DFT results

SnK6F12 (space group #148) / DFT-r2SCAN / plasma energy 0.25 eV / rms band velocity at the Fermi level 0.23 ×10⁵ m/s / interconnect figure of merit ρλ 198 ×10⁻¹⁶ Ω m² / ωp,min 0.22 eV / Drude plasma energy (maximum over directions) 0.26 eV / ρλ along the most favorable axis 186 ×10⁻¹⁶ Ω m²
RuLaPF (space group #129) / DFT-r2SCAN / plasma energy 2.54 eV / rms band velocity at the Fermi level 2.83 ×10⁵ m/s / interconnect figure of merit ρλ 24.3 ×10⁻¹⁶ Ω m² / ωp,min 1.14 eV / Drude plasma energy (maximum over directions) 3.00 eV / ρλ along the most favorable axis 18.2 ×10⁻¹⁶ Ω m²
Mn4AgO8 (space group #87) / r2SCAN+U / plasma energy 1.56 eV / rms band velocity at the Fermi level 1.64 ×10⁵ m/s / interconnect figure of merit ρλ 35.9 ×10⁻¹⁶ Ω m² / ωp,min 1.55 eV / Drude plasma energy (maximum over directions) 1.56 eV / ρλ along the most favorable axis 35.0 ×10⁻¹⁶ Ω m²
In2RuMg8 (space group #71) / DFT-r2SCAN / plasma energy 4.50 eV / rms band velocity at the Fermi level 6.56 ×10⁵ m/s / interconnect figure of merit ρλ 17.0 ×10⁻¹⁶ Ω m² / ωp,min 4.04 eV / Drude plasma energy (maximum over directions) 4.81 eV / ρλ along the most favorable axis 14.6 ×10⁻¹⁶ Ω m²
Zn4CuNi15 (space group #123) / DFT-r2SCAN / plasma energy 4.83 eV / rms band velocity at the Fermi level 3.78 ×10⁵ m/s / interconnect figure of merit ρλ 9.64 ×10⁻¹⁶ Ω m² / ωp,min 4.54 eV / Drude plasma energy (maximum over directions) 4.96 eV / ρλ along the most favorable axis 9.13 ×10⁻¹⁶ Ω m²
Pd5NbP (space group #123) / DFT-r2SCAN / plasma energy 2.77 eV / rms band velocity at the Fermi level 2.53 ×10⁵ m/s / interconnect figure of merit ρλ 17.8 ×10⁻¹⁶ Ω m² / ωp,min 2.14 eV / Drude plasma energy (maximum over directions) 3.04 eV / ρλ along the most favorable axis 14.3 ×10⁻¹⁶ Ω m²
Sr2PtGe (space group P21/m) / DFT-r2SCAN / plasma energy 1.97 eV / rms band velocity at the Fermi level 4.13 ×10⁵ m/s / interconnect figure of merit ρλ 60.7 ×10⁻¹⁶ Ω m² / ωp,min 0.84 eV / Drude plasma energy (maximum over directions) 3.08 eV / ρλ along the most favorable axis 28.2 ×10⁻¹⁶ Ω m²
Ga2PdMgSc4 (space group #166) / DFT-r2SCAN / plasma energy 2.63 eV / rms band velocity at the Fermi level 3.57 ×10⁵ m/s / interconnect figure of merit ρλ 26.4 ×10⁻¹⁶ Ω m² / ωp,min 2.53 eV / Drude plasma energy (maximum over directions) 2.82 eV / ρλ along the most favorable axis 23.2 ×10⁻¹⁶ Ω m²
AgIrZrSc (space group #216) / DFT-r2SCAN / plasma energy 3.83 eV / rms band velocity at the Fermi level 3.69 ×10⁵ m/s / interconnect figure of merit ρλ 12.7 ×10⁻¹⁶ Ω m²
SnLaSb (space group #63) / r2SCAN+rVV10 / plasma energy 3.94 eV / rms band velocity at the Fermi level 6.11 ×10⁵ m/s / interconnect figure of merit ρλ 22.2 ×10⁻¹⁶ Ω m² / ωp,min 2.92 eV / Drude plasma energy (maximum over directions) 4.40 eV / ρλ along the most favorable axis 18.0 ×10⁻¹⁶ Ω m²
Rh2NiZr3 (space group #65) / DFT-r2SCAN / plasma energy 5.41 eV / rms band velocity at the Fermi level 4.43 ×10⁵ m/s / interconnect figure of merit ρλ 7.94 ×10⁻¹⁶ Ω m² / ωp,min 4.88 eV / Drude plasma energy (maximum over directions) 5.86 eV / ρλ along the most favorable axis 6.90 ×10⁻¹⁶ Ω m²
NbHf2Si2 (space group #127) / DFT-r2SCAN / plasma energy 3.66 eV / rms band velocity at the Fermi level 5.18 ×10⁵ m/s / interconnect figure of merit ρλ 19.6 ×10⁻¹⁶ Ω m² / ωp,min 3.33 eV / Drude plasma energy (maximum over directions) 3.81 eV / ρλ along the most favorable axis 18.4 ×10⁻¹⁶ Ω m²